Calculated properties

Mg3WN3 (Cmcm), absolute temperature 300 K / r2SCAN meta-GGA / median MFP of heat-carrying phonons: 72 nm / median group velocity of heat-carrying phonons: 3.5 km/s / median τ_ph (heat carriers): 18 ps
Sc2TiVO6 (R3), at 300 K / r²SCAN+U / median MFP of heat-carrying phonons: 62 nm / median group velocity of heat-carrying phonons: 4.3 km/s / median τ_ph (heat carriers): 12 ps
spinel Cu2GeO4 (I41/amd), absolute temperature 300 K / r2SCAN meta-GGA / median MFP of heat-carrying phonons: 70 nm / median group velocity of heat-carrying phonons: 3.2 km/s / median τ_ph (heat carriers): 20 ps
GaAl2CrS6 (C2/c), absolute temperature 600 K / r2SCAN meta-GGA / median MFP of heat-carrying phonons: 41 nm / median group velocity of heat-carrying phonons: 3.8 km/s / median τ_ph (heat carriers): 9.9 ps
RbEuSiS4 (P212121), absolute temperature 300 K / r²SCAN+rVV10 / median MFP of heat-carrying phonons: 21 nm / median group velocity of heat-carrying phonons: 1.8 km/s / median τ_ph (heat carriers): 11 ps
KYS2 (R-3m), at 600 K / r²SCAN+rVV10 / median MFP of heat-carrying phonons: 10 nm / median group velocity of heat-carrying phonons: 2.6 km/s / median τ_ph (heat carriers): 3.7 ps
half-Heusler ScPdSb (F-43m), absolute temperature 300 K / r2SCAN meta-GGA / median MFP of heat-carrying phonons: 60 nm / median group velocity of heat-carrying phonons: 2.4 km/s / median τ_ph (heat carriers): 22 ps
M'-LuTaO4 (P2/c), at 300 K / r2SCAN meta-GGA / median MFP of heat-carrying phonons: 12 nm / median group velocity of heat-carrying phonons: 2.5 km/s / median τ_ph (heat carriers): 5.6 ps
Sr3Ga2P4 (C2/c), at 600 K / r2SCAN meta-GGA / median MFP of heat-carrying phonons: 17 nm / median group velocity of heat-carrying phonons: 2.7 km/s / median τ_ph (heat carriers): 6.5 ps
YMgCrS4 (Imma), absolute temperature 600 K / r2SCAN meta-GGA / median MFP of heat-carrying phonons: 52 nm / median group velocity of heat-carrying phonons: 2.8 km/s / median τ_ph (heat carriers): 15 ps
Sr3TeS2 (P-3m1), at 600 K / r²SCAN+rVV10 / median MFP of heat-carrying phonons: 13 nm / median group velocity of heat-carrying phonons: 2.1 km/s / median τ_ph (heat carriers): 5.7 ps
protoenstatite (magnesium metasilicate), absolute temperature 600 K / r2SCAN meta-GGA / median MFP of heat-carrying phonons: 3.9 nm / median group velocity of heat-carrying phonons: 3.8 km/s / median τ_ph (heat carriers): 1.0 ps
Be2Si2AsP3 (C2), absolute temperature 600 K / r2SCAN meta-GGA / median MFP of heat-carrying phonons: 220 nm / median group velocity of heat-carrying phonons: 4.2 km/s / median τ_ph (heat carriers): 49 ps
LaBS3 (P21/m), absolute temperature 300 K / r2SCAN meta-GGA / median MFP of heat-carrying phonons: 3.5 nm / median group velocity of heat-carrying phonons: 2.0 km/s / median τ_ph (heat carriers): 1.7 ps
Na3Co(CO3)2Cl (Fd-3), absolute temperature 300 K / r²SCAN+U / median MFP of heat-carrying phonons: 21 nm / median group velocity of heat-carrying phonons: 2.8 km/s / median τ_ph (heat carriers): 4.3 ps
Cr2(PO4)(P2O7) (C2/c), at 300 K / r²SCAN+U / median MFP of heat-carrying phonons: 45 nm / median group velocity of heat-carrying phonons: 4.1 km/s / median τ_ph (heat carriers): 10 ps